| Compound | Space group | Method | Result |
|---|---|---|---|
| BeZn2 | I4/mmm, tetragonal | PBEsol | conventional cell volume (6 atoms) 72.33 Å³; volume per atom 12.06 Å³ |
| Eu3BO6 | Cmc2_1, orthorhombic | r2SCAN | conventional cell volume (Z = 4) 517.6 Å³ |
| CoCuSbAs | P3m1, trigonal | PBEsol | conventional cell volume (Z = 1) 63.99 Å³ |
| SrCa3FePtO8 | Amm2, orthorhombic | r2SCAN | conventional cell volume 356.3 Å³; number of formula units Z 2 |
| CsRb3AuBr3 | Amm2, orthorhombic | r2SCAN+D4 | conventional cell volume (Z = 2) 685.5 Å³ |
| Sc3GeS2 | P-3m1, trigonal | PBEsol | conventional cell volume (6 atoms) 108.8 Å³ |
| Ba2MnTcO6 | P-6m2, hexagonal | r2SCAN+U | conventional cell volume (20 atoms) 285.8 Å³; volume per atom 14.29 Å³ |
| TiBi | P2_13, cubic | r2SCAN | conventional cell volume 172.4 Å³; number of formula units Z 4 |
| BaLa2TiO6 | R3, rhombohedral | PBEsol | conventional cell volume (hexagonal axes, Z = 3) 470.8 Å³; volume per atom 15.69 Å³ |
| Mo4Se6TeS | P1 | HSE06+D3(BJ) | conventional cell volume (12 atoms) 237.5 Å³ |
| CaF2 | P-62m | PBEsol | conventional cell volume 108.0 Å³; number of atoms in the cell 9; volume per atom 12.00 Å³ |
| Ge2MoN4 | P-6m2 | r2SCANh | conventional cell volume 322.3 Å³; number of formula units Z 4 |
| Ca3Pa2MgP6 | C2/m | r2SCAN | conventional cell volume (24 atoms) 562.6 Å³; volume per atom 23.44 Å³ |
| TaNb | Cmmm, orthorhombic | PET-OMAD-S (machine-learned potential) | conventional cell volume (4 atoms) 70.47 Å³ |
| Fe2SiN3 | Cmc2_1, orthorhombic | r2SCAN | conventional cell volume (24 atoms) 254.4 Å³ |
| Cr2(CO3)3 | P-3c1, trigonal | r2SCAN+U+rVV10 | conventional cell volume 272.4 Å³; number of formula units Z 2 |